Calculated properties

When the (001) surface of SrP15 (P-1) (ending in P over 2 P) is calculated with r²SCAN+rVV10, the work of cleavage is 26.2 meV/Å² and the directionally averaged tensile surface stress is 0.4 N/m.